Simulation summary

r2SCAN+rVV10 gives YAu3S3 [R-3c, #167] a conventional cell volume (hexagonal axes) of 962.2 Å³ and a number of formula units Z of 6. MACE-MPA-0 (machine-learned potential) gives LiZn2ScO4 [I-42m, #121] a conventional cell volume of 199.1 Å³ and a number of formula units Z of 2.